## orthorhombic CrRh₂Si (Cmcm)
DFT-r2SCAN results
EFG Vzz (Si): 3.46 ×10²¹ V/m²
quadrupole asymmetry parameter for silicon: 0.57